Computed values

DFT-HSE06 gives CaTa2O6 (space group Pbcn) a unit-cell volume of 457.6 Å³ and a number of atoms in the cell of 36.
MACE-MPA-0+D3(BJ) (machine-learned potential) gives CaO8Zn7 (space group P3m1, trigonal) a cell volume of 203.4 Å³ and a number of formula units Z of 1.
PET-OMat-S (machine-learned potential) predicts that greenockite (CdS) has a unit cell volume (Z = 2) of 104.7 Å³ and a volume per atom of 26.18 Å³.
r2SCAN+rVV10 predicts that BiGdSe3 (space group R3c, rhombohedral) has a conventional cell volume (hexagonal axes) of 902.1 Å³, a number of formula units Z of 6 and a volume per atom of 30.07 Å³.
PET-OMAD-S (machine-learned potential) gives Rb2AuAgTe2 (space group C2/m) a cell volume (12 atoms) of 478.2 Å³.
SevenNet-l3i5 (machine-learned potential) predicts that BeH2 (space group P3_121, trigonal) has a unit cell volume of 67.72 Å³ and a number of formula units Z of 3.
DFT-r2SCAN predicts that Ir4Zn3Zr2 (space group C2/m, monoclinic) has a volume of the conventional unit cell (Z = 2) of 278.3 Å³.
PET-OMat-S (machine-learned potential) predicts that Fe3Mn4Pd3Pt2 (space group P2/m, monoclinic) (remark: not the ground state) has a volume of the conventional unit cell of 168.7 Å³ and a number of atoms in the cell of 12.
DFT-r2SCAN predicts that BGaIn2Sb4 (space group Pm, monoclinic) has a volume of the unit cell of 231.9 Å³ and a number of formula units Z of 1.
BEEF-vdW predicts that FeB-type SiZr has a unit cell volume (Z = 4) of 141.5 Å³ and a volume per atom of 17.69 Å³.
MACE-MPA-0 (machine-learned potential) predicts that GaMg4Pb (space group R-3m, rhombohedral) has a unit cell volume (hexagonal axes) of 449.3 Å³, a number of atoms in the cell of 18 and a volume per atom of 24.96 Å³.
DFT-PBEsol gives BrCuO2 (space group R-3m, rhombohedral) a cell volume V (hexagonal axes) of 150.4 Å³ and a number of formula units Z of 3.
SevenNet-0 (machine-learned potential) gives Cu5Pt3 (space group P-6m2, hexagonal) a volume of the conventional unit cell (8 atoms) of 113.4 Å³.
rev-vdW-DF2 gives GaInSe2 (space group Cm, monoclinic) a volume of the unit cell (8 atoms) of 201.9 Å³.
DFT-PBEsol gives MoO4Te (space group Cmmm, orthorhombic) a volume of the unit cell (12 atoms) of 152.2 Å³.
PET-OMat-S (machine-learned potential) predicts that Zr2PtNi (space group P4/mmm) has a unit cell volume (4 atoms) of 70.79 Å³.
r2SCAN+rVV10 gives ScIrAs (space group P4/nmm) a conventional cell volume of 320.9 Å³ and a number of atoms in the cell of 18.
DFT (LDA) predicts that Zr2O2STe (space group P21) has a volume of the conventional unit cell of 196.5 Å³ and a number of formula units Z of 2.
DFT-PBEsol gives Cu5SiSn (space group P4/mmm, tetragonal) a unit cell volume of 96.04 Å³, a number of formula units Z of 1 and a volume per atom of 13.72 Å³.
DFT-r2SCAN gives LuGaH4F2 (space group I4/mmm) a unit-cell volume (16 atoms) of 230.5 Å³.
r2SCAN+rVV10 predicts that Bi2O5Zr (space group P-1, triclinic) has a conventional cell volume of 441.6 Å³ and a number of formula units Z of 4.
revTPSS gives O4SiSr2 (space group I4/mmm, tetragonal) a volume of the conventional unit cell of 169.9 Å³ and a number of formula units Z of 2.
PBE+D3(BJ) gives HI2MgNa (space group P2/m, monoclinic) a unit cell volume (Z = 1) of 128.0 Å³.
PET-OMAD-S (machine-learned potential) gives Al2GaN6Sc3 (space group Cm, monoclinic) a cell volume V (Z = 2) of 298.1 Å³.